Calculated properties

Task: estimate the HSE12 result for orthorhombic PbGa2S2Se2 in Cccm, no. 66.
Answer: lowest ω_opt(Γ) (< 0 if imaginary) 13.01 cm-1

Q: What does GGA-PBEsol give for rhombohedral Cd3ZnS4 in R3m, no. 160?
A: The lowest ω_opt(Γ) (< 0 if imaginary) is 34.43 cm-1.

Task: estimate the GGA-PBEsol result for NaAgIn2S2Te2 in C2.
Answer: lowest ω_opt(Γ) (< 0 if imaginary) 35.93 cm-1

Q: What does DFT-LDA give for CuAgIn2S4 in I-4?
A: The lowest ω_opt(Γ) (< 0 if imaginary) is 50.26 cm-1.

Task: estimate the PET-OMAD-S (machine-learned potential) result for rhombohedral BaSrPdGa in R3m, no. 160.
Answer: lowest ω_opt(Γ) (< 0 if imaginary) 51.96 cm-1

Task: estimate the r²SCAN result for CsRbK2I4 in P2/m.
Answer: lowest ω_opt(Γ) (< 0 if imaginary) 25.44 cm-1

Task: estimate the GGA-PBEsol result for AcAg2BSe3S in P1.
Answer: lowest ω_opt(Γ) (< 0 if imaginary) 38.66 cm-1

Q: What does r²SCAN give for trigonal MoSi5Sn6 in P3m1, no. 156?
A: The lowest ω_opt(Γ) (< 0 if imaginary) is 17.75 cm-1.

Q: What does HSE give for rhombohedral La2CoGe in R3m, no. 160?
A: The lowest ω_opt(Γ) (< 0 if imaginary) is 71.92 cm-1.

Task: estimate the rVV10 result for Sn3WS2Se3 in P3m1.
Answer: lowest ω_opt(Γ) (< 0 if imaginary) 18.33 cm-1

Q: What does vdW-DF2 give for tetragonal BeHg4Se5 in I-4, no. 82?
A: The lowest ω_opt(Γ) (< 0 if imaginary) is 16.94 cm-1.

Q: What does r²SCAN give for orthorhombic Ga6AlAsSb6 in Imm2, no. 44 (+1% uniaxial strain along [100])?
A: The lowest ω_opt(Γ) (< 0 if imaginary) is 41.34 cm-1.